At the DFT (r2SCAN) level, NaLiPaS3 (#11) shows a Pa-site μ_spin magnitude (incl. SOC) of 0.80 Bohr magnetons.